MnPd4Pt [Cmmm] by r2SCAN + spin-orbit coupling → MAE per unit volume 3.49 MJ/m³, anisotropy energy E_ani 2.0 meV per magnetic atom, anisotropy field 12 T, dimensionless magnetic hardness (κ) 2.78, upper limit of the energy product 113 kJ/m³, spin magnetization μ₀M 0.75 T
FeRhGe2 [Pmc21] by r2SCAN + spin-orbit coupling → MAE per unit volume 0.74 MJ/m³, anisotropy energy E_ani 0.27 meV per magnetic atom
NiPt2 [Pnma] by r2SCAN + spin-orbit coupling → MAE per unit volume 1.47 MJ/m³, anisotropy energy E_ani 0.39 meV per magnetic atom, anisotropy field 8.2 T, dimensionless magnetic hardness (κ) 3.01, upper limit of the energy product 40 kJ/m³, spin magnetization μ₀M 0.45 T
CrSeS [P21/m] by r2SCAN + spin-orbit coupling → MAE per unit volume 0.37 MJ/m³, anisotropy energy E_ani 0.13 meV per magnetic atom, anisotropy field 2.0 T, dimensionless magnetic hardness (κ) 1.48, upper limit of the energy product 43 kJ/m³, spin magnetization μ₀M 0.46 T
Mo5Cr [Cmmm] by r2SCAN + spin-orbit coupling → MAE per unit volume 0.019 MJ/m³, anisotropy energy E_ani 0.011 meV per magnetic atom
VRh5Zn4 [P4/mmm] by r2SCAN + spin-orbit coupling → MAE per unit volume 0.12 MJ/m³, anisotropy energy E_ani 0.099 meV per magnetic atom, spin magnetization μ₀M 0.07 T
W2Cr3Mn [R-3m] by r2SCAN + spin-orbit coupling → MAE per unit volume 4.64 MJ/m³, anisotropy energy E_ani 2.3 meV per magnetic atom
Ba2FeRuO6 [Fm-3m] by r2SCAN + spin-orbit coupling → MAE per unit volume -0.23 MJ/m³, anisotropy energy E_ani -0.091 meV per magnetic atom